Computed values

Compound; Symmetry; Functional; Strongest infrared line [cm-1]; Strongest infrared line's intensity [km/mol]; Total infrared intensity [km/mol]; Highest polar longitudinal frequency [cm-1]
pyrochlore Dy2Ru2O7; -; PBEsol+U; 575; 5204; 11278; 690
ZnHfN2; P3m1; DFT-r2SCAN; 269; 4522; 6203; 751